Calculated properties

compound  symmetry  theory  result
ZrMg$_3$  P4/nmm  r2SCAN  absorption cross section per unit volume of a small sphere in water from 400 to 700 nm 11 μm²/μm³; absorption cross section per unit volume of a small sphere in water from 700 to 1350 nm 2.1 μm²/μm³
C$_6$H$_{20}$I$_4$N$_2$O$_2$Pb  P2$_1$/c  r2SCAN + spin-orbit coupling  energy separation of the spin-split valence bands 0.00 meV; valence-band linear Rashba/Dresselhaus spin-splitting coefficient 0.00 eV Å; conduction-band spin splitting 0.00 meV; conduction-band spin-splitting constant α 0.00 eV Å